First-principles data

As2 Ni1 O6 (P-31m) by r2SCAN meta-GGA -> magnetization M 0.00 μB per atom
Ce2 Cs3 Pu1 Se6 (C2/m) by r2SCAN+rVV10 -> magnetization M 0.58 μB per atom